- ordered Ga$_{0.75}$Al$_{0.25}$Sb [P3m1]: LDA volume of the unit cell (8 atoms) 223.3 Å³, volume per atom 27.91 Å³
- Zr$_2$Si [I4/mcm]: AM05 conventional cell volume 226.5 Å³, number of atoms in the cell 12, volume per atom 18.88 Å³
- Rb$_2$PdH$_4$ [P4$_2$/mnm]: PBE unit-cell volume 305.9 Å³, number of atoms in the cell 14
- Co6RhNi [Pmm2]: r2SCAN cell volume V 89.13 Å³, number of formula units Z 1, volume per atom 11.14 Å³